{"compound": "FeNiSiV", "space_group": "F-43m", "method": "DFT-r2SCAN", "density of states at the Fermi level [per eV per atom]": 0.62}
{"compound": "CFe2SiY", "space_group": "Cmcm", "method": "DFT-r2SCAN", "density of states at the Fermi level [per eV per atom]": 0.35}
{"compound": "AgPd4Pt4", "space_group": "I4/mmm", "method": "DFT-r2SCAN", "density of states at the Fermi level [per eV per atom]": 1.40}
{"compound": "GaYZn", "space_group": "P-6m2", "method": "DFT-r2SCAN", "density of states at the Fermi level [per eV per atom]": 0.56}
{"compound": "LaPt", "space_group": "Pnma", "method": "DFT-r2SCAN", "density of states at the Fermi level [per eV per atom]": 0.55}
{"compound": "LaRh2SnSb", "space_group": "P4/nmm", "method": "DFT-r2SCAN", "density of states at the Fermi level [per eV per atom]": 0.53}
{"compound": "Rh5SiSn", "space_group": "P4/mmm", "method": "DFT-r2SCAN", "density of states at the Fermi level [per eV per atom]": 0.72}
{"compound": "RhSrZn3", "space_group": "P4/nmm", "method": "DFT-r2SCAN", "density of states at the Fermi level [per eV per atom]": 0.44}